Simulation summary

* YScCO (space group C2/m): DFT (r2SCAN) unit cell volume (16 atoms) 248.1 Å³, volume per atom 15.50 Å³
* Mo2S3Se (space group Pm): DFT (LDA) unit cell volume (6 atoms) 105.1 Å³
* KF (space group Fm-3m): DFT-PBE unit-cell volume (8 atoms) 158.7 Å³
* SrPt6P2 (space group Pa-3): DFT (r2SCAN) cell volume 617.8 Å³, number of formula units Z 4
* MnO (space group P6_3/mmc): DFT (r2SCAN) unit cell volume (Z = 2) 49.48 Å³, volume per atom 12.37 Å³
* Ca2ScAg3 (space group P4/mmm): hybrid DFT (HSE06) cell volume V (Z = 1) 143.5 Å³
* Zn2InN (space group P2_1/m): DFT (r2SCAN) conventional cell volume 784.8 Å³, number of atoms in the cell 48
* RuPt3Cu2Al2 (space group Fmmm): DFT-PBEsol cell volume 427.8 Å³, number of formula units Z 4, volume per atom 13.37 Å³